## Ag2 Ge1 O3 in Cmc21
r²SCAN results
electron effective mass me* along the b direction: 0.31 m_e
electron m* (∥ c): 0.32 m_e
me* along a: 0.44 m_e

## C14H8F16I2N2 in P-1
r²SCAN+rVV10 results
electron effective mass along a direction 22° from [011]: 2.9 m_e
electron effective mass me* at 7° from a: 9.8 m_e

## Ra3Y2Cu2PtO10 in C2/m
r²SCAN results
me* along a: 16 m_e
electron effective mass me* along the b direction: 35 m_e

## Cu1 O8 Sc1 W2 in P-1
r²SCAN results
electron effective mass along a direction 25° from [10−1]: 1.2 m_e
electron effective mass me* (6° off the b-axis): 1.6 m_e
electron effective mass along a direction 10° from [101]: 9.3 m_e

## I6 O18 Ti1 Tl2 in R-3
r²SCAN results
in-plane (ab) electron effective mass: 4.1 m_e
electron m* (∥ c): 7.2 m_e

## Ag1 Cu1 O8 Pu2 in P-1
r²SCAN results
electron effective mass m* along a direction tilted 18° from the reciprocal axis b*: 2.1 m_e
electron effective mass along a direction 24° from [11−1]: 11 m_e
electron effective mass along a direction 4° from [101]: 24 m_e

## C8H20I4N2Pb in P21/c
r²SCAN+rVV10 results
electron effective mass me* along the b direction: 0.25 m_e
electron m* (∥ c): 0.25 m_e

## Al1 Bi2 Ni1 O6 in R3
r²SCAN+U results
in-plane (ab) electron effective mass: 3.5 m_e
electron m* (∥ c): 3.8 m_e

## Ag1 Ba1 Na1 Se4 Sn1 in I-4
r²SCAN+rVV10 results
in-plane (ab) electron effective mass: 0.25 m_e
electron m* (∥ c): 0.34 m_e

## CuSnAsS4 in Imma
r²SCAN results
me* along a: 0.27 m_e
electron m* (∥ c): 0.40 m_e
electron effective mass me* along the b direction: 0.49 m_e

## Cs2 N4 Ni1 O12 in P-1
r²SCAN+U results
me* (19° from [001]): 30 m_e

## Ga2PaCl8 in C2/m
r²SCAN+rVV10 results
electron m* (∥ c): 4.2 m_e

## F1 Mn1 O1 in Imma
r²SCAN+U results
me* along a: 0.31 m_e
electron m* (∥ c): 12 m_e

## Ba1 O8 Pd1 S2 in C2/m
r²SCAN results
electron effective mass me* along the b direction: 0.93 m_e

## As1 Be2 H2 Rb1 in Cmcm
r²SCAN results
me* along a: 0.37 m_e
electron m* (∥ c): 0.79 m_e
electron effective mass me* along the b direction: 0.92 m_e

## Al1 Ba1 F6 Li1 in P21/c
r²SCAN results
electron effective mass me* along the b direction: 0.53 m_e
electron effective mass m* along a direction tilted 7° from the reciprocal axis a*: 0.59 m_e
me* (7° from [001]): 0.65 m_e